Computed values

* karrooite (magnesium dititanate), temperature: 300: r2SCAN+U phonon thermal conductivity κ_ph in the direction where it is highest, from the Boltzmann equation with r2SCAN+U at room temperature 11.63 W/m-K, r2SCAN+U BTE mean phonon thermal conductivity at room temperature neglecting phonon-isotope scattering 10.81 W/m-K, Γ_4ph/Γ_total of heat-carrying phonons at room temperature (r2SCAN+U, BTE) 7.7 %, Λ_50 (r2SCAN+U phonon BTE, 300 K) 66.5 nm, r2SCAN+U phonon thermal conductivity in the a direction at room temperature from Boltzmann transport theory 11.63 W/m-K, b-axis lattice thermal conductivity κ_l at room temperature from Boltzmann transport theory at the r²SCAN+U level 10.08 W/m-K
* TiSn2O4 (P42/mbc), temperature: 300: r2SCAN+U phonon thermal conductivity κ_ph in the direction where it is highest, from the Boltzmann equation with r2SCAN+U at room temperature 6.58 W/m-K, r2SCAN+U BTE mean phonon thermal conductivity at room temperature neglecting phonon-isotope scattering 4.06 W/m-K, Γ_4ph/Γ_total of heat-carrying phonons at room temperature (r2SCAN+U, BTE) 10.5 %, Λ_50 (r2SCAN+U phonon BTE, 300 K) 35.8 nm, r2SCAN+U phonon thermal conductivity in the a direction at room temperature from Boltzmann transport theory 2.72 W/m-K, b-axis lattice thermal conductivity κ_l at room temperature from Boltzmann transport theory at the r²SCAN+U level 2.72 W/m-K
* Al2WO6 (P4_2/mnm), temperature: 300: r2SCAN+U phonon thermal conductivity κ_ph in the direction where it is highest, from the Boltzmann equation with r2SCAN+U at room temperature 15.74 W/m-K, r2SCAN+U BTE mean phonon thermal conductivity at room temperature neglecting phonon-isotope scattering 15.42 W/m-K, Γ_4ph/Γ_total of heat-carrying phonons at room temperature (r2SCAN+U, BTE) 3.0 %, Λ_50 (r2SCAN+U phonon BTE, 300 K) 64.0 nm, r2SCAN+U phonon thermal conductivity in the a direction at room temperature from Boltzmann transport theory 15.74 W/m-K, b-axis lattice thermal conductivity κ_l at room temperature from Boltzmann transport theory at the r²SCAN+U level 15.74 W/m-K
* NiPtO3 (R3c), temperature: 300: r2SCAN+U (remark: without scattering by spins) phonon thermal conductivity κ_ph in the direction where it is highest, from the Boltzmann equation with r2SCAN+U at room temperature 47.94 W/m-K, r2SCAN+U BTE mean phonon thermal conductivity at room temperature neglecting phonon-isotope scattering 44.08 W/m-K, r2SCAN+U phonon thermal conductivity in the a direction at room temperature from Boltzmann transport theory 41.21 W/m-K, b-axis lattice thermal conductivity κ_l at room temperature from Boltzmann transport theory at the r²SCAN+U level 41.21 W/m-K, lattice thermal conductivity along the c axis at room temperature (BTE, r2SCAN+U) 47.94 W/m-K